Simulation summary

HSE06 fit to orders run on α-FeF₃, transition: Néel finished: MFA antiferromagnetic ordering temperature T_N by total-energy mapping with the HSE06 hybrid functional = 497 K, Weiss temperature θ from exchange constants fitted to HSE06 spin-configuration energies = -523 K, magnon bandwidth from HSE06 energy mapping = 51 meV, spin-wave velocity (HSE06, total-energy mapping) = 17.1 km/s [experiment: Curie-Weiss temperature = -610 K (rhombohedral, single crystal)]
DFT-PBEsol run on AgAu₅ (space group Cmmm, #65), +0.5% uniaxial strain along [010] finished: min. optical phonon freq. at Γ (imag. as negative) = 66.28 cm^-1
DFT-PBEsol run on Sn₃Mg₄GeSb₈ (space group P1, #1) finished: heat of formation = -0.1 eV per atom
DFT (r2SCAN) run on NiBa₂Si₃ (space group P6̄2m, #189) finished: phonon energy at 50% accumulation of the 77 K electrical resistivity = 9.5 meV